r²SCAN+rVV10 gives MoW3Te6Se2 (P-6m2) a mean Bader charge (W) of 0.71 e, a mean Bader charge (Mo) of 1.11 e, a mean Bader charge (Te) of -0.35 e and a mean Bader charge (Se) of -0.57 e.
r2SCAN gives YBC (P-6m2) a volume of 11 Å³/atom.